DFT results

Cu2SiTe3 (Cc) (temperature: 300) was studied in Boltzmann equation in PET-MAD, on a structure that the potential relaxed and DFT didn't, where its share of the heat-carrying phonons' scattering that is by four-phonon collisions at 300 K by the Boltzmann equation in a learned potential equals 14.4 %, its free path beyond which half of the heat is carried at 300 K by the Boltzmann equation in a learned potential equals 123.4 nm, its lattice thermal conductivity along a at 300 K by the Boltzmann equation in a learned potential equals 6.95 W/(m K), its lattice thermal conductivity along b at 300 K by the Boltzmann equation in a learned potential equals 6.06 W/(m K) and its lattice thermal conductivity along c at 300 K by the Boltzmann equation in a learned potential equals 6.89 W/(m K).